First-principles data

When KCuCrN2 (space group #115) is calculated with DFT (PBEsol), the unit-cell volume (5 atoms) is 74.29 Å³.
We ran HSE06 hybrid DFT on hexagonal CdSe and found that its unit-cell volume is 115.8 Å³ and its number of formula units Z is 2.